Computed values

We ran r2SCAN on V₄GePN₂ in P6̄m2, No. 187 and found that its ΔHf is -0.9 eV atom⁻¹.